Computed values

Rb₃CrTe₄ (I-43m) by LDA → density of states within about 0.2 eV of the Fermi level 0.544 states/eV per atom, spin polarisation near the Fermi level 99.61 %, largest spin moment on one atom 1.378 μB